r2SCAN+rVV10 predicts that the (100) surface plane of TlNdTe₄ [P4/nbm] (remark: 4f levels left out) has a surface IE (semilocal DFT) of 4.42 eV and a surface χ (semilocal DFT) of 4.14 eV.
r2SCAN+rVV10 gives the (010) surface plane of CdInSbTe [Pmn2₁] a surface IE (semilocal DFT) of 4.86 eV and a surface χ (semilocal DFT) of 4.13 eV.
r2SCAN+rVV10 gives the (110) surface plane of Cu₂ZnSiSeS₃ [Cm] (against: water) (remark: from the mean of two faces 0.3 eV apart) a surface IE (semilocal DFT) of 5.13 eV and a surface χ (semilocal DFT) of 3.67 eV.